Computed values

IrMgB (#180)
functional: r2SCAN, for the best-conducting or the mean polarisation
remark: above a zero of ε1 at 0.23 eV that is too damped to count
energy of the first plasmon for the polarisation of highest conductivity or averaged over polarisations: 20.88 eV

Pd7Ca3P4 (#12)
functional: r2SCAN
perceptual lightness L*: 72
a* value: 0.00
colour coordinate b*: 3
CIELAB chroma: 3

In5RbS8 (#12)
functional: r2SCAN
ΔEf: -0.89 eV per atom

MnSe2O7 (#147), start: r²SCAN
functional: G₀W₀@r2SCAN
G0W0 quasiparticle band gap (r2SCAN starting point): 3.10 eV
minimum spin-conserving direct band gap (r2SCAN+G0W0): 3.23 eV
exchange splitting of the conduction band minimum from G0W0 on top of r2SCAN: 0.00 eV
valence band edge spin splitting (G0W0 on r2SCAN): 0.00 eV

Ti3Al4C6 (#166), point defect V_{Ti}^{×} (site 1 of 2), 52-atom simulation cell, with respect to the elemental phases
functional: PBEsol
formation energy: 8.97 eV

ThScI6 (#162)
functional: r2SCAN+rVV10
mean atomic volume: 42.2 Å^3/atom

AlGaIn2Te4 (#156)
functional: r2SCAN
net magnetization: 0.00 μB per atom

BaTa2O6 (P-31m), Mo on Ta's site
functional: r2SCAN with HSE06 band edges
remark: further charges may be stable
(+/0) level relative to the valence band maximum: 3.12 eV
(+/0) level's depth below the conduction band minimum: 2.81 eV
(0/-) level relative to the valence band maximum: 4.31 eV
(0/-) level's depth below the conduction band minimum: 1.62 eV
(-/2-) level relative to the valence band maximum: 4.77 eV
(-/2-) level's depth below the conduction band minimum: 1.16 eV

VHfSi (#62)
functional: PBEsol
crystallographic density Dx: 9.17 g cm⁻³
signed distance to the hull of all other phases (positive above): 20 meV per atom
DOS at the Fermi level: 0.66 per eV per atom

CoPSe (Pbca), electrons
functional: r2SCAN + SOC
remark: The undoped crystal's own electrons and holes change the coefficient by 10 μV/K or more up to 10¹⁹ per cm³ at 900 K, and the second set's often at heavier doping and lower temperature too. Those values hang on the gap, and on giving electrons and holes the same relaxation time. r2SCAN usually makes a gap too narrow
maximum power factor divided by relaxation time at room temperature: 16 ×10¹⁰ W/(m K² s)
maximum power factor divided by relaxation time at 600 K: 48 ×10¹⁰ W/(m K² s)
maximum power factor divided by relaxation time at 900 K: 71 ×10¹⁰ W/(m K² s)

Pt2Co (#139)
functional: r2SCAN
Co-projected spin moment magnitude from a calculation with spin-orbit coupling: 2.24 Bohr magnetons
Pt-projected spin moment magnitude from a calculation with spin-orbit coupling: 0.31 Bohr magnetons
net spin moment μS from a spin-orbit calculation: 2.74 μB per formula unit

La2IrS5 (Pbam)
functional: r2SCAN
remark: metallic, and in good metals electrons carry most of the heat
K/μ: 2.16
longitudinal sound velocity: 4.67 km/s
sound velocity vT (shear mode): 2.50 km/s
average acoustic velocity: 2.79 km/s
Debye temperature θD: 299 K
minimum lattice thermal conductivity: 0.70 W/(m·K)

Cu2Ru2O5 (Pmmn)
functional: r2SCAN
maximum on-site magnetic moment: 0.82 Bohr magnetons
saturation magnetic polarisation Js: 0.00 T
min(E_non-FM) − EFM: -63 meV per magnetic atom

Sr5Ca3Si4 (Pm)
functional: LAK
crystallographic density Dx: 2.98 g cm⁻³
signed distance to the hull of all other phases (positive above): 8 meV per atom

Fe2Ni3Rh (Cmmm)
functional: r2SCAN
elastic stiffness C11: 270 GPa
elastic stiffness C12: 171 GPa
elastic stiffness C13: 169 GPa
elastic stiffness C22: 261 GPa
elastic stiffness C23: 170 GPa
elastic stiffness C33: 300 GPa

Ni2Ta2Y (#139)
functional: PBEsol
mean atomic volume: 17.5 Å^3/atom